First-principles data

Within r²SCAN, the 193Ir Mössbauer spectrum of monoclinic Sn4Ir2Y3 in C2/m is found to have an isomer shift (IS) at the Ir site relative to Ir metal of -0.60 mm/s.

Within PBEsol, KAuAl2O4 in P-6m2 (1 + 1 superlattice) (remark: doubtful) is found to have a reciprocal of the direction-averaged inverse hole effective mass of 1.021 m_0.

Within r2SCAN+rVV10, BaCu2S2 (001) on rhombohedral Al2O3 (0001) is found to have a work of separation of 1.34 J/m², a shortest film–substrate distance of 2.29 Å and a dipole-induced potential shift at the interface of -0.510 eV.

tetragonal TiCu2Sb in P4/mmm was studied in r²SCAN, where its colour parameter L* equals 73, its CIELAB a* equals 4, its CIELAB yellow-blue coordinate b* equals -2 and its CIELAB chroma C* equals 4.

Within r²SCAN, orthorhombic Au4La3Si4 in Immm is found to have an enthalpy of formation of -0.85 eV per atom.

Within HSE06, Cu_{Ir} (site 4 of 4) in triclinic Ni2Ir8V in P-1 (substitution level 1/24) is found to have a density of states within about 0.4 eV of the Fermi energy of 0.674 states/eV per atom.

melt-quenched amorphous Ge5Se29Te66 was studied in r2SCAN+rVV10 (remark: a learned potential made the glass), where its average Ge Born effective charge Z* equals 2.68 e, its average Se Born effective charge Z* equals -1.34 e and its average Te Born effective charge Z* equals 0.39 e.

Within MVS, tetragonal BiAg3Se4 in I-42m (-2.4% biaxial strain parallel to (001)) is found to have a calculated band gap E_g of 0.00 eV.

Within HSE12, the (110) surface of Fr2Te3 in Cmc21 (20.8 Å film) (remark: doubtful: it includes the strain energy of another functional's geometry) is found to have a γ_surf of 0.10 J/m².

hexagonal ScYCS in P6_3mc was studied in r²SCAN, where its Y 4d orbital occupancy per atom equals 1.9, its Sc 3d orbital occupancy per atom equals 1.6, its C 2p orbital occupancy per atom equals 3.5, its carbon 2p band centre (filled states only, valence band top at zero) equals -1.26 eV, its S 3p orbital occupancy per atom equals 4.8 and its sulfur 3p band centre (filled states only, valence band top at zero) equals -3.54 eV.

the (111) tetragonal SnAgYSb surface in P4/nmm was studied in r²SCAN, where its γ_surf equals 0.72 J/m².

Within r2SCAN+rVV10, monoclinic Bi4Au2Ba3 in C2/m is found to have a Bi 6p orbital occupancy per atom of 4.0 and a DOS-weighted average of E − E_F over occupied Bi 6p states of -2.49 eV.